Computed values

Al$_{\mathrm{Zn}}$ in ordered Cd$_{0.5}$Zn$_{0.5}$S in P$\bar{4}$m2 was studied in r2SCAN with HSE06 band edges (remark: further charges may be stable), where its transition level above valence band (+1/0) equals 2.51 eV and its transition level below conduction band (+1/0) equals 0.03 eV.
Va$_{\mathrm{S}}$ in ordered CdSe$_{0.5}$S$_{0.5}$ in P$\bar{4}$m2 was studied in HSE06 hybrid DFT, where its transition level above valence band (+2/0) equals 1.31 eV and its transition level below conduction band (+2/0) equals 0.45 eV.
Within r2SCAN+rVV10 with HSE06 band edges, Li$_{\mathrm{Hg}}$ in HgCu$_{2}$GeTe$_{2}$Se$_{2}$ in C2 is found to have a transition level above valence band (0/-1) of 0.06 eV and a transition level below conduction band (0/-1) of 0.36 eV.
Within r2SCAN+rVV10 with HSE06 band edges, Ba on Y's site in Ba2YAlSe5 in P-1 is found to have a transition level above valence band (0/-1) of 0.68 eV and a transition level below conduction band (0/-1) of 1.85 eV.
Within DD-RSH-CAM, Eu$_{\mathrm{Li}}$ in TiTlLi$_{3}$S$_{4}$ in P$\bar{4}$3m (remark: further charges may be stable) is found to have a transition level above valence band (+2/+1) of 0.75 eV, a transition level below conduction band (+2/+1) of 3.85 eV, a transition level above valence band (+1/-1) of 2.93 eV and a transition level below conduction band (+1/-1) of 1.67 eV.
Cl$_{\mathrm{O}}$ in NbLiO$_{2}$ in P6$_{3}$/mmc was studied in r2SCAN with HSE06 band edges, where its transition level above valence band (+1/0) equals 1.52 eV, its transition level below conduction band (+1/0) equals 0.88 eV, its transition level above valence band (0/-1) equals 1.92 eV and its transition level below conduction band (0/-1) equals 0.48 eV.
P$_{\mathrm{S}}$ in NbS$_{4}$ in C2/c (crystallographic site 8f, atomic coordinates (0.25, 0.44, 0.56)) was studied in HSE06 hybrid DFT, where its transition level above valence band (0/-1) equals 0.71 eV and its transition level below conduction band (0/-1) equals 0.90 eV.
Within r2SCAN with HSE06 band edges, Zn vacancy in La2Zn2O5 in Pnma (site 4c at 0.04 0.25 0.95) is found to have a transition level above valence band (0/-1) of 0.02 eV, a transition level below conduction band (0/-1) of 3.38 eV, a transition level above valence band (-1/-2) of 0.09 eV and a transition level below conduction band (-1/-2) of 3.31 eV.
Be$_{\mathrm{Ga}}$–Li$_{\mathrm{i}}$ in β-Ga$_{2}$O$_{3}$ was studied in r2SCAN meta-GGA, where its transition level above valence band (+1/0) equals -0.24 eV.
Within DD-RSH-CAM, Mg vacancy in MgHgCd2S4 in I-42m is found to have a transition level above valence band (+4/+2) of 0.65 eV, a transition level below conduction band (+4/+2) of 2.14 eV, a transition level above valence band (+2/0) of 1.24 eV, a transition level below conduction band (+2/0) of 1.55 eV, a transition level above valence band (0/-2) of 1.74 eV and a transition level below conduction band (0/-2) of 1.06 eV.
Within r2SCAN with HSE06 band edges, Ag vacancy in SrAgAsO4 in Cmcm (remark: further charges may be stable) is found to have a transition level above valence band (0/-1) of 1.17 eV and a transition level below conduction band (0/-1) of 1.96 eV.
Within r2SCAN meta-GGA, W$_{\mathrm{Si}}$ in a-SiO (atomic ratio Si:O = 33.3:66.7) (⟨…⟩ over sites) (remark: the same calculation in HSE06 failed its lab check; a learned potential made the glass) is found to have a transition level above valence band (+2/+1) of 1.39 eV, a transition level above valence band (+1/0) of 3.30 eV and a transition level above valence band (0/-1) of 5.10 eV.